DFT results

According to r2SCAN meta-GGA, HgMgCaF6 [P42nm] has a first-neighbor distance r(Mg–F) of 2.00 Å, a first-neighbor distance r(Ca–F) of 2.23 Å and a first-neighbor distance r(Hg–F) of 2.27 Å.
At the r2SCAN meta-GGA level, Pu2HCl3 [C2/m] shows a net spin moment of 2.00 μ_B/atom.